We ran DFT-r2SCAN on rhombohedral Y3CoNi8 [R-3m] and found that its per-atom electron population of the occupied Y(4d) states is 2.3, its barycentre of the filled part of the Y 4d band referenced to the Fermi energy is -2.62 eV, its per-atom electron population of the occupied Co(3d) states is 7.8, its barycentre of the filled part of the Co 3d band referenced to the Fermi energy is -1.96 eV, its per-atom electron population of the occupied Ni(3d) states is 8.9 and its barycentre of the filled part of the Ni 3d band referenced to the Fermi energy is -1.94 eV.

When monoclinic Fe2Mo2O7(SeO3)2·H2O [C2/c] is calculated with r2SCAN+U, the per-atom electron population of the occupied Se(4p) states is 2.1, the occupied Se 4p band center relative to the valence band maximum is -4.63 eV, the per-atom electron population of the occupied O(2p) states is 4.9 and the occupied O 2p band center relative to the valence band maximum is -2.72 eV.

When PrZn2 [Imma] is calculated with DFT-r2SCAN, the per-atom electron population of the occupied Pr(5d) states is 2.9, the barycentre of the filled part of the Pr 5d band referenced to the Fermi energy is -1.72 eV, the per-atom electron population of the occupied Zn(3d) states is 9.9 and the barycentre of the filled part of the Zn 3d band referenced to the Fermi energy is -7.20 eV.

We ran r2SCAN+rVV10 on monoclinic Cs2Na2ThSe4 [C2/m] and found that its per-atom electron population of the occupied Cs(5p) states is 6.0, its occupied Cs 5p band center relative to the valence band maximum is -7.96 eV, its per-atom electron population of the occupied Th(6d) states is 2.2, its per-atom electron population of the occupied Th(5f) states is 0.6, its occupied Th 5f band center relative to the valence band maximum is -0.64 eV and its per-atom electron population of the occupied Se(4p) states is 5.0.

We ran r2SCAN+U on monoclinic Cs2Cu3SnF12 [P21/c] and found that its per-atom electron population of the occupied Cs(5p) states is 6.0, its occupied Cs 5p band center relative to the valence band maximum is -5.53 eV, its per-atom electron population of the occupied Cu(3d) states is 9.1, its occupied Cu 3d band center relative to the valence band maximum is -2.42 eV, its per-atom electron population of the occupied Sn(5s) states is 0.5 and its occupied Sn 5s band center relative to the valence band maximum is -6.78 eV.

We ran DFT-r2SCAN on tetragonal Ca2InSn2 [P4/mbm] and found that its per-atom electron population of the occupied Sn(5p) states is 3.4 and its barycentre of the filled part of the Sn 5p band referenced to the Fermi energy is -2.32 eV.

When monoclinic Pd4Au3Sn2 [C2/m] is calculated with DFT-r2SCAN, the per-atom electron population of the occupied Sn(5p) states is 2.7 and the barycentre of the filled part of the Sn 5p band referenced to the Fermi energy is -4.29 eV.

We ran DFT-r2SCAN on tetragonal Y2ScCu [P4mm] and found that its per-atom electron population of the occupied Y(4d) states is 2.1, its barycentre of the filled part of the Y 4d band referenced to the Fermi energy is -1.19 eV, its per-atom electron population of the occupied Sc(3d) states is 1.8, its barycentre of the filled part of the Sc 3d band referenced to the Fermi energy is -1.33 eV, its per-atom electron population of the occupied Cu(3d) states is 9.7 and its barycentre of the filled part of the Cu 3d band referenced to the Fermi energy is -3.25 eV.

We ran r2SCAN+rVV10 on C24H23BrO3 [P1] and found that its per-atom electron population of the occupied C(2p) states is 2.8, its occupied C 2p band center relative to the valence band maximum is -5.13 eV, its per-atom electron population of the occupied H(1s) states is 0.7, its occupied H 1s band center relative to the valence band maximum is -5.76 eV, its per-atom electron population of the occupied O(2p) states is 4.4 and its occupied O 2p band center relative to the valence band maximum is -4.91 eV.

We ran DFT-r2SCAN on Mn2Co2GeSi [Pmc21] and found that its per-atom electron population of the occupied Ge(4p) states is 3.3, its barycentre of the filled part of the Ge 4p band referenced to the Fermi energy is -4.30 eV, its per-atom electron population of the occupied Si(3p) states is 3.2 and its barycentre of the filled part of the Si 3p band referenced to the Fermi energy is -4.38 eV.

We ran DFT-r2SCAN on rhombohedral YNiCuAl [R3m] and found that its per-atom electron population of the occupied Al(3p) states is 2.6 and its barycentre of the filled part of the Al 3p band referenced to the Fermi energy is -2.89 eV.

When orthorhombic Y4SiTe3 [Cmmm] is calculated with r2SCAN+rVV10, the per-atom electron population of the occupied Y(4d) states is 2.1, the barycentre of the filled part of the Y 4d band referenced to the Fermi energy is -3.13 eV, the per-atom electron population of the occupied Si(3p) states is 3.3, the barycentre of the filled part of the Si 3p band referenced to the Fermi energy is -2.07 eV, the per-atom electron population of the occupied Te(5s) states is 1.6 and the barycentre of the filled part of the Te 5s band referenced to the Fermi energy is -12.56 eV.

When monoclinic KLaSiSe4 [P21] is calculated with r2SCAN+rVV10, the per-atom electron population of the occupied K(3p) states is 6.0, the occupied K 3p band center relative to the valence band maximum is -13.26 eV, the per-atom electron population of the occupied La(5d) states is 1.7, the per-atom electron population of the occupied La(4f) states is 0.2, the occupied La 4f band center relative to the valence band maximum is -1.07 eV and the per-atom electron population of the occupied Si(3p) states is 2.3.

We ran DFT-r2SCAN on orthorhombic Y3Pd3Ga8 [Immm] and found that its per-atom electron population of the occupied Ga(4p) states is 2.2 and its barycentre of the filled part of the Ga 4p band referenced to the Fermi energy is -3.40 eV.

When tetragonal Mg3Pd12Ag [P4/mmm] is calculated with DFT-r2SCAN, the per-atom electron population of the occupied Pd(4d) states is 9.4, the barycentre of the filled part of the Pd 4d band referenced to the Fermi energy is -2.50 eV, the per-atom electron population of the occupied Ag(4d) states is 9.8 and the barycentre of the filled part of the Ag 4d band referenced to the Fermi energy is -4.40 eV.

When orthorhombic Sc2AgSi3 [Fmmm] is calculated with DFT-r2SCAN, the per-atom electron population of the occupied Sc(3d) states is 2.0, the barycentre of the filled part of the Sc 3d band referenced to the Fermi energy is -2.18 eV, the per-atom electron population of the occupied Ag(4d) states is 9.7, the barycentre of the filled part of the Ag 4d band referenced to the Fermi energy is -6.54 eV, the per-atom electron population of the occupied Si(3p) states is 3.2 and the barycentre of the filled part of the Si 3p band referenced to the Fermi energy is -4.12 eV.